DFT results

[r2SCAN meta-GGA] Ca2Pd4Ga3Ge (space group P-4m2, tetragonal): mean Bader atomic volume of calcium = 14.0 Å³, mean Bader atomic volume of palladium = 22.7 Å³, mean Bader atomic volume of gallium = 16.7 Å³, mean Bader atomic volume of germanium = 18.9 Å³
[r²SCAN+rVV10] Na2SnGeP2 (space group P3m1, trigonal): mean Bader atomic volume of sodium = 10.1 Å³, mean Bader atomic volume of tin = 31.7 Å³, mean Bader atomic volume of germanium = 27.0 Å³, mean Bader atomic volume of phosphorus = 30.1 Å³
[r²SCAN+rVV10] Ba5YSe6 (space group C2/m, monoclinic): mean Bader atomic volume of barium = 28.4 Å³, mean Bader atomic volume of yttrium = 16.8 Å³, mean Bader atomic volume of selenium = 40.2 Å³
[r2SCAN meta-GGA] Mn2FeIr9 (space group P4/mmm, tetragonal): mean Bader atomic volume of manganese = 8.9 Å³, mean Bader atomic volume of iron = 9.0 Å³, mean Bader atomic volume of iridium = 15.5 Å³
[r2SCAN meta-GGA] sodium tetratitanate (space group C2/m, monoclinic): mean Bader atomic volume of sodium = 10.0 Å³, mean Bader atomic volume of titanium = 7.1 Å³, mean Bader atomic volume of oxygen = 15.0 Å³
[r2SCAN meta-GGA] LaSc2NiIr2Sn3 (space group Amm2): mean Bader atomic volume of lanthanum = 19.5 Å³, mean Bader atomic volume of scandium = 11.3 Å³, mean Bader atomic volume of nickel = 16.3 Å³, mean Bader atomic volume of iridium = 26.8 Å³, mean Bader atomic volume of tin = 22.5 Å³
[r²SCAN+rVV10] Ni5Ga2Te4 (space group P-3m1): mean Bader atomic volume of nickel = 12.7 Å³, mean Bader atomic volume of gallium = 14.5 Å³, mean Bader atomic volume of tellurium = 25.4 Å³
[r²SCAN+rVV10] AlSiTe3 (space group P-31m, trigonal): mean Bader atomic volume of aluminum = 8.3 Å³, mean Bader atomic volume of silicon = 16.2 Å³, mean Bader atomic volume of tellurium = 40.4 Å³
[r²SCAN+rVV10] C10H8Cl3N3OS (space group P-1): mean Bader atomic volume of carbon = 8.0 Å³, mean Bader atomic volume of hydrogen = 6.7 Å³, mean Bader atomic volume of oxygen = 13.7 Å³, mean Bader atomic volume of nitrogen = 14.2 Å³, mean Bader atomic volume of sulfur = 18.7 Å³, mean Bader atomic volume of chlorine = 27.8 Å³
[r²SCAN+rVV10] Cs3Pb2PaSe6 (space group C2/m): mean Bader atomic volume of cesium = 38.3 Å³, mean Bader atomic volume of lead = 26.7 Å³, mean Bader atomic volume of protactinium = 20.4 Å³, mean Bader atomic volume of selenium = 37.1 Å³
[r²SCAN+rVV10] C9H8BrNO2 (space group P-1): mean Bader atomic volume of carbon = 10.2 Å³, mean Bader atomic volume of hydrogen = 5.7 Å³, mean Bader atomic volume of oxygen = 16.0 Å³, mean Bader atomic volume of nitrogen = 7.2 Å³, mean Bader atomic volume of bromine = 33.9 Å³
[r²SCAN+rVV10] Cs2CaI3Br (space group Immm, orthorhombic): mean Bader atomic volume of cesium = 42.1 Å³, mean Bader atomic volume of calcium = 13.7 Å³, mean Bader atomic volume of iodine = 57.7 Å³, mean Bader atomic volume of bromine = 41.4 Å³
[r2SCAN meta-GGA] Sr3Zn2Ge2 (space group C2/m, monoclinic): mean Bader atomic volume of strontium = 21.2 Å³, mean Bader atomic volume of zinc = 26.2 Å³, mean Bader atomic volume of germanium = 37.5 Å³
[r²SCAN+rVV10] TaOBr2 (space group C2/m, monoclinic): mean Bader atomic volume of tantalum = 12.1 Å³, mean Bader atomic volume of oxygen = 14.3 Å³, mean Bader atomic volume of bromine = 32.0 Å³
[r2SCAN meta-GGA] mercury(II) molybdate (space group C2/c, monoclinic): mean Bader atomic volume of mercury = 19.5 Å³, mean Bader atomic volume of molybdenum = 9.2 Å³, mean Bader atomic volume of oxygen = 13.5 Å³
[r²SCAN+rVV10] Ba8As3PI4 (space group R-3m): mean Bader atomic volume of barium = 30.5 Å³, mean Bader atomic volume of arsenic = 47.8 Å³, mean Bader atomic volume of phosphorus = 45.3 Å³, mean Bader atomic volume of iodine = 55.5 Å³